Ca3MnNi8 [R3m]
functional: r2SCAN+SOC
magnetic hardness parameter: 0.59
bound on the energy product: 46 kJ/m³
spin magnetisation: 0.48 T

iron germanide Fe9Ge [C2/m, No. 12]
functional: r2SCAN+SOC
magnetic hardness parameter: 0.19
spin magnetisation: 2.27 T

Cr2Ni5Ir intermetallic [Pbam, No. 55]
functional: r2SCAN+SOC
magnetic hardness parameter: 3.05
bound on the energy product: 37 kJ/m³
spin magnetisation: 0.43 T